DFT results

B2Ta2W (space group P4/mbm) / r2SCAN / interband part of Im ε(ω) at a photon energy of 0.5 eV: 56 / interband part of Im ε(ω) at a photon energy of 0.75 eV: 49 / interband part of Im ε(ω) at a photon energy of 1 eV: 42 / interband part of Im ε(ω) at a photon energy of 1.25 eV: 37 / interband part of Im ε(ω) at a photon energy of 1.5 eV: 32 / interband part of Im ε(ω) at a photon energy of 2 eV: 25
MgP6N12H4 (space group Cmce) / r2SCAN / mean on-site force constant Φ_ii of Mg: 97 N/m / mean on-site force constant Φ_ii of P: 810 N/m / mean on-site force constant Φ_ii of N: 515 N/m / mean on-site force constant Φ_ii of H: 250 N/m
AcMo2O8Pa (space group I-4) / r2SCAN+U / ΔH_f: -2.9 eV atom⁻¹
RbAg2MnCl6 (space group P-1) / r2SCAN+U+rVV10 / Mn-site V_zz: 2.32 ×10²¹ V/m² / EFG asymmetry (Mn): 0.27 / absolute value of eQV_zz/h at the manganese nucleus: 18.5 MHz / highest nuclear quadrupole resonance frequency of manganese: 5.48 MHz